Simulation summary

Heusler Ru₂NbAl by DFT-r2SCAN → electrons per atom (filled shells, Ru 4d) 7.4, band centre from the Fermi level (filled shells, Ru 4d) -2.88 eV, electrons per atom (filled shells, Nb 4d) 3.9, band centre from the Fermi level (filled shells, Nb 4d) -3.50 eV, electrons per atom (filled shells, Al 3p) 2.1, band centre from the Fermi level (filled shells, Al 3p) -3.70 eV
monoclinic C₁₈H₂₂N₂O₆ (C2, no. 5) by r2SCAN+rVV10 → electron mass (at 3° from a) 15 m_e, electron mass (along b) 25 m_e, electron mass (at 3° from the normal to the ab plane) 48 m_e
tetragonal SrCu₄Ga₂ (I4/mcm, no. 140) by DFT-r2SCAN → interband ε2 (0.5 eV) 70, interband ε2 (0.75 eV) 32, interband ε2 (1 eV) 26, interband ε2 (1.25 eV) 19, interband ε2 (1.5 eV) 13, interband ε2 (2 eV) 8.0
monoclinic Li₂CoSnO₄ (P2/m, no. 10) by r2SCAN+U → energy above hull 17 meV/atom, density 5.34 g/cm³, formation energy with spin-orbit coupling -1.890 eV/atom